First-principles data

| formula | symmetry | method | V/N [Å3/atom] |
|---|---|---|---|
| AlAu₂ | Fm3̄m, #225 | DFT-r2SCAN | 18 |